Ag2Mn2AlS6 in C2/m was studied in DFT-HSE06, where its calculated energy gap equals 0.00 eV.
Within DFT-HSE06, AgS₂ in C2/m is found to have a calculated energy gap of 0.27 eV.
Within DFT-HSE06, Li₄CdGe₂S₇ in Cc is found to have a calculated energy gap of 3.73 eV. When Li4CdGe2S7 (Cc) is measured, the band gap is 3.6 eV (monoclinic, approximate).
TaNb₂Si₆ in C222 was studied in DFT-r2SCAN, where its calculated energy gap equals 0.00 eV.